Li₃LuF₆ [#146] by r²SCAN -> calculated Eg^dir 7.68 eV
NaNbO₂F₂ [#14] by r²SCAN -> calculated Eg^dir 4.00 eV